monoclinic In6SbPTe4 (C2/m) by DFT (r2SCAN) → average volume per atom 28.0 Å³/atom
tetragonal Ba3RuO7 (P4/mbm) by DFT (r2SCAN) → Ba 5p orbital occupancy per atom 5.9, DOS-weighted average of E − E_F over occupied Ba 5p states -11.01 eV, Ru 4d orbital occupancy per atom 5.2, DOS-weighted average of E − E_F over occupied Ru 4d states -5.99 eV, O 2p orbital occupancy per atom 5.0, DOS-weighted average of E − E_F over occupied O 2p states -2.29 eV
monoclinic ordered Mg0.5Cd0.5Te (Pm) by r2SCAN and r2SCAN+rVV10 → static dielectric constant ε_0 8.2
La4RuCu (C2/c) by DFT (r2SCAN) → ε″ (interband, 3 eV) 12, ε″ (interband, 5 eV) 6.5
Lu2Ti2O7 (C2/m) by DFT (r2SCAN) → second-order elastic constant C44 46.7 GPa, second-order elastic constant C55 57.8 GPa, second-order elastic constant C66 47.0 GPa, second-order elastic constant C15 -3.8 GPa, second-order elastic constant C25 29.4 GPa, second-order elastic constant C35 -0.2 GPa
hexagonal Y4InSnN2 (P-6m2) by DFT (r2SCAN) → worst-axis resistivity scaling figure of merit ρ_0 × λ 129 ×10⁻¹⁶ Ω m²
cubic La6BiSe8 (Fm-3m) by DFT (LDA) → formation enthalpy -1.72 eV atom⁻¹
Ag (elemental silver), diffusion of the Pd_Ag-V_Ag complex by DFT (r2SCAN) → three-dimensional migration energy 1.01 eV, highest solute-jump saddle-point energy E_sp 1.01 eV, activation energy for diffusion 1.87 eV, vacancy formation energy 0.86 eV, vacancy–solute binding energy (positive values indicate attraction) 0.00 eV [measured: Ag (Fm-3m): activation energy of diffusion = 2.46 eV (for Pd, at 0.82-0.98 of melting point)]
ZrSi contact on In2AsP(001) by DFT (r2SCAN) → interfacial energy per unit area (γ_int) 0.37 J/m^2
rhombohedral PbCdSTe (R3m) by DFT-PBEsol (remark: doubtful) → average high-frequency dielectric constant 9.457, isotropically averaged refractive index n(λ → ∞) 3.075
CaTa2O6 (C2/m) by DFT (r2SCAN) → root-mean-square displacement of Ca along one axis at 298 K 0.089 Å, root-mean-square displacement of Ta along one axis at 298 K 0.062 Å, root-mean-square displacement of O along one axis at 298 K 0.088 Å
rhombohedral Sn5As6 (R-3m) by DFT (r2SCAN) → calculated VBM–CBM gap 0.00 eV
orthorhombic La6Rh4Ag (Cmcm) by DFT (r2SCAN) → ħω_p 2.31 eV, Fermi-surface rms average of v_F 3.27 ×10⁵ m/s, λ × ρ_0 32.1 ×10⁻¹⁶ Ω m², lowest plasma frequency ω_p 2.24 eV, maximum Drude plasma frequency 2.36 eV, product of resistivity and electron mean free path along the most favourable axis 29.9 ×10⁻¹⁶ Ω m²
tetragonal Mg3YPd4 (P4/mmm) by DFT-PBEsol → average volume per atom 17.0 Å³/atom
SrAu2Zn2In (P-3m1) by DFT (r2SCAN) → average volume per atom 21.6 Å³/atom
rhombohedral Al4Zr2C5 (R-3m), point defect N_C (next to 5 Al), 1 in every 15 substituted by DFT (r2SCAN) → density of states within about 0.4 eV of the Fermi energy 0.090 states/eV per atom
tetragonal Y2CoRh (P4/mmm) by DFT (r2SCAN) → mean imaginary part of the interband dielectric function from 800 to 2500 nm 30
monoclinic Hf2NiSi2 (C2/m) by r2SCAN+rVV10 → density of states within about 0.2 eV of the Fermi energy 0.512 states/eV per atom
orthorhombic Cd2HgS2Te (Imm2) by DFT-PBEsol (remark: doubtful: the gap is so narrow that the bands may be crossed or inverted) → calculated direct band gap 0.023 eV
orthorhombic CsAuS (Cmcm), point defect As_S, 1 in every 8 substituted by hybrid DFT (HSE06) → calculated width of the largest electronic gap close to E_F 1.302 eV, calculated energy gap between occupied and unoccupied states 1.302 eV, total spin moment per cell 1 Bohr magnetons, maximum atom-resolved spin moment 0.366 Bohr magnetons
trigonal Y2ZrN3 (P-3m1), at a pressure of 8 GPa by DFT (LDA) → average volume per atom 12.6 Å³/atom
orthorhombic SrZn2AlGe (Imm2) by DFT (r2SCAN) → shear modulus μ 50.0 GPa, E 119 GPa, Poisson's ratio ν 0.19, mass density 5.26 g/cm³, bulk modulus of elasticity 63.4 GPa, universal anisotropic index 0.11
monoclinic Ac2AuP2O (C2/m) by DFT (r2SCAN) → P 3p orbital occupancy per atom 3.7, barycentre of the filled part of the P 3p band referenced to the valence band edge E_v -3.14 eV, O 2p orbital occupancy per atom 4.6, barycentre of the filled part of the O 2p band referenced to the valence band edge E_v -4.22 eV
orthorhombic La4IrSn3 (Pmm2) by DFT (r2SCAN) → volume-specific absorption cross-section σ_abs/V of a small sphere in H₂O (400–700 nm) 15 μm²/μm³, volume-specific absorption cross-section σ_abs/V of a small sphere in H₂O (700–1350 nm) 6.9 μm²/μm³